* monoclinic Cu8Mo3O16(SO4) [Pm]: HSE06 hybrid DFT density ρ 4.45 g/cc, formation energy with respect to competing phases 26 meV/atom
* rhombohedral Sr6Co3RuO12 [R32]: r²SCAN+U density ρ 5.85 g/cc, formation energy with respect to competing phases 33 meV/atom